Compound & Space group & System & Method & hot-electron lifetime at 2 eV (G0W0) [fs] & Electron IMFP at 2 eV (G0W0) [nm] & G0W0 hole lifetime at 2 eV [fs] & G0W0 hole inelastic mean free path at 2 eV [nm] & Electron IMFP at 5 eV (G0W0) [nm] \\
\hline
Ta$_5$Ga$_2$C$_3$ & R$\bar{3}$m, no. 166 & start: r²SCAN & G0W0 from r2SCAN & 9.8 & 3.5 & 12.7 & 5.0 & 0.7 \\